Simulation summary

Within DFT (PBEsol), Al4Sb3Se (space group Pmm2, orthorhombic) is found to have a unit cell volume of 177.7 Å³ and a number of atoms in the cell of 8. Within vdW-DF-C09, NaAsCO (space group R3m, rhombohedral) (remark: doubtful: it relaxed to a cell whose proportions differ from the given one's by over 8%) is found to have a unit cell volume (hexagonal axes, 12 atoms) of 319.0 Å³.